compound  space group  theory  result
NaZnScF₆  R3  DFT-r2SCAN  unit cell volume (hexagonal axes, Z = 3) 363.7 Å³; volume per atom 13.47 Å³
SrCa₂Se₃  P3̄m1  DFT (LDA)  unit cell volume (6 atoms) 154.9 Å³
Cs₂Pb₃HgBr₈  R3m  r²SCAN+rVV10  unit cell volume (hexagonal axes, 42 atoms) 1821 Å³
lithium metathiogermanate (Li₂GeS₃)  Imm2  DFT-HSE06  unit cell volume 241.7 Å³; number of atoms in the cell 12; volume per atom 20.15 Å³
Mn₄Rh₅C  P4₂/m  DFT-r2SCAN  unit cell volume 533.6 Å³; number of formula units Z 4
ordered Cd₀.₂₅Mg₀.₇₅Te  Pmm2  DFT-PBEsol  unit cell volume 268.8 Å³; number of atoms in the cell 8
Pd₂MgAl  P4/mmm  DFT-r2SCAN  unit cell volume (Z = 1) 59.20 Å³
2H-LiNbS₂  P6₃/mmc  DFT-PBE  unit cell volume (8 atoms) 127.3 Å³
Hf₃Si₂  P4/mbm  DFT-r2SCAN  unit cell volume (10 atoms) 179.3 Å³
Sc₃GaAlSb₅  Imm2  DFT-r2SCAN  unit cell volume 665.1 Å³; number of atoms in the cell 20
pyrite platinum diphosphide  -  DFT-r2SCAN  unit cell volume (12 atoms) 187.4 Å³
GaPtAg₆  P4/mmm  DFT-PBEsol  unit cell volume (Z = 1) 129.8 Å³
LiFeSiO₄  Pc  r²SCAN+U  unit cell volume 166.0 Å³; number of formula units Z 2
ordered Sn₀.₂Si₀.₈C  R3m  DFT (LDA)  unit cell volume (hexagonal axes, 30 atoms) 332.0 Å³; volume per atom 11.07 Å³
W₃Pt  P2/m  DFT-PBEsol  unit cell volume (Z = 1) 62.21 Å³
Ga₃Al₂N₂Sb₃  Cm  DFT-r2SCAN  unit cell volume (20 atoms) 408.6 Å³
SiSe2  P3221  PET-OMat-S (machine-learned potential)  unit cell volume (Z = 3) 238.6 Å³; volume per atom 26.52 Å³
ZrTi3N4H4  I4mm  DFT-r2SCAN  unit cell volume (24 atoms) 242.2 Å³; volume per atom 10.09 Å³
LiNO₂  Amm2  MACE-MPA-0 (machine-learned potential)  unit cell volume (Z = 2) 96.48 Å³; volume per atom 12.06 Å³
ordered Hf₂.₅Ti₀.₅MoGa₂  Cm  DFT-PBEsol  unit cell volume (24 atoms) 416.3 Å³
Ti₂W₂CN  Imm2  PET-OMAD-S (machine-learned potential)  unit cell volume (Z = 2) 146.1 Å³
Nb4SnC2S  P-6m2  DFT-r2SCAN  unit cell volume 119.1 Å³; number of formula units Z 1
NiAs-type PtSn  P6₃/mmc  HSE06+D3  unit cell volume 77.40 Å³; number of atoms in the cell 4; volume per atom 19.35 Å³
MgScCl₄  P3̄m1  r²SCAN+rVV10  unit cell volume 264.0 Å³; number of atoms in the cell 12; volume per atom 22.00 Å³